cubic Rb2AgRhCl6 (#225); PET-OMAD-S (machine-learned potential); polycrystalline longitudinal elastic wave velocity vl 3.775 km s⁻¹; aggregate shear-wave velocity VS 1.835 km s⁻¹; Debye temperature derived from elastic moduli 211.2 K
Au3TaSe2S2 (Cmm2); PBEsol; polycrystalline longitudinal elastic wave velocity vl 2.859 km s⁻¹; aggregate shear-wave velocity VS 1.570 km s⁻¹; Debye temperature derived from elastic moduli 175.8 K
Ag3PS4 (P-43m); PET-OMAD-S (machine-learned potential); polycrystalline longitudinal elastic wave velocity vl 4.307 km s⁻¹; aggregate shear-wave velocity VS 1.970 km s⁻¹; Debye temperature derived from elastic moduli 240.0 K
SrAuZn2Ga (Imm2); PBEsol; polycrystalline longitudinal elastic wave velocity vl 3.489 km s⁻¹; aggregate shear-wave velocity VS 1.681 km s⁻¹; Debye temperature derived from elastic moduli 206.4 K
Pt7Ga (Fm-3m); PET-OMat-S (machine-learned potential); polycrystalline longitudinal elastic wave velocity vl 3.816 km s⁻¹; aggregate shear-wave velocity VS 1.458 km s⁻¹; Debye temperature derived from elastic moduli 197.6 K
cubic Ti6PtPd (#200); PET-OMAD-S (machine-learned potential); polycrystalline longitudinal elastic wave velocity vl 5.364 km s⁻¹; aggregate shear-wave velocity VS 2.845 km s⁻¹; Debye temperature derived from elastic moduli 379.7 K
SrCa3Ag6In2 (Pm); PBEsol; polycrystalline longitudinal elastic wave velocity vl 3.502 km s⁻¹; aggregate shear-wave velocity VS 1.673 km s⁻¹; Debye temperature derived from elastic moduli 194.8 K
rock-salt SnSe (Fm-3m); PBEsol; polycrystalline longitudinal elastic wave velocity vl 3.996 km s⁻¹; aggregate shear-wave velocity VS 2.225 km s⁻¹; Debye temperature derived from elastic moduli 248.7 K; vs measured: SnSe (Pnma): longitudinal speed of sound 2730 m/s (ultrasonic pulse echo), transverse speed of sound 1250 m/s (ultrasonic pulse echo); SnSe (orthorhombic, Pnma): Debye temperature 210 K (80 K)